Computed values

Task: estimate the DFT-r2SCAN result for Cs3NiO2(TeO3) (space group P-1).
Answer: crystallographic density D_x 4.36 g cm⁻³, signed distance to the hull of all other phases (positive above) 31 meV/atom and atomization energy per atom 3.78 eV/atom

When Tl2ZrCl6 (Fm-3m) is measured, the density is 4.65 g/cm³.
Q: What does r2SCAN+rVV10 give for thallium zirconium chloride (Tl2ZrCl6) (space group P2_1/c)?
A: The crystallographic density D_x is 4.80 g cm⁻³, the signed distance to the hull of all other phases (positive above) is -83 meV/atom and the atomization energy per atom is 3.89 eV/atom.

Q: What does r2SCAN+rVV10 give for Sr2H2IBr (space group P4/nmm)?
A: The crystallographic density D_x is 4.52 g cm⁻³, the signed distance to the hull of all other phases (positive above) is 11 meV/atom and the atomization energy per atom is 3.42 eV/atom.

Task: estimate the DFT-r2SCAN result for double perovskite Ba2MgUO6.
Answer: crystallographic density D_x 7.12 g cm⁻³, signed distance to the hull of all other phases (positive above) -18 meV/atom and atomization energy per atom 6.14 eV/atom

Q: What does r2SCAN+rVV10 give for sodium titanium niobium oxide (Na3Ti6NbO16) (space group P2_1/m)?
A: The crystallographic density D_x is 3.38 g cm⁻³, the signed distance to the hull of all other phases (positive above) is 51 meV/atom and the atomization energy per atom is 6.35 eV/atom.

Task: estimate the r2SCAN+U result for Cs3NiSiO5 (space group P1).
Answer: crystallographic density D_x 4.32 g cm⁻³

Task: estimate the DFT-r2SCAN result for ordered K0.5Na0.5AgO2 (space group Pmmn).
Answer: crystallographic density D_x 4.35 g cm⁻³ and atomization energy per atom 3.13 eV/atom

Q: What does DFT-r2SCAN give for samarium lutetium phosphide (SmLuP2) (space group R-3m)?
A: The crystallographic density D_x is 7.07 g cm⁻³, the signed distance to the hull of all other phases (positive above) is 11 meV/atom and the D(E_F) is 0.09 per eV per atom.

Experiment gives TlGdSe2 (monoclinic) a density of 7.13 g/cm³ (X-ray).
Task: estimate the r2SCAN+rVV10 result for thallium gadolinium selenide (TlGdSe2) (space group R-3m).
Answer: crystallographic density D_x 7.42 g cm⁻³, signed distance to the hull of all other phases (positive above) -45 meV/atom and atomization energy per atom 4.59 eV/atom

Q: What does DFT-PBE give for Rh3O5F (space group Pmn2_1)?
A: The crystallographic density D_x is 6.87 g cm⁻³, the signed distance to the hull of all other phases (positive above) is 17 meV/atom, the atomization energy per atom is 4.65 eV/atom and the D(E_F) is 0.73 per eV per atom.

Q: What does r2SCAN+rVV10 give for lithium bismuth oxide (LiBiO2) (space group Cc)?
A: The crystallographic density D_x is 7.39 g cm⁻³ and the atomization energy per atom is 4.01 eV/atom.

Measurements on Cr2S3 (R-3) find a density of 3.77 g/cm³ (rhombohedral). Measurements on Cr2S3 (phase not stated) find a cohesive energy of 4.05 eV per atom (heats of formation).
Q: What does r2SCAN+rVV10 give for rhombohedral Cr2S3 (space group R-3)?
A: The crystallographic density D_x is 3.93 g cm⁻³, the signed distance to the hull of all other phases (positive above) is -55 meV/atom and the atomization energy per atom is 4.40 eV/atom.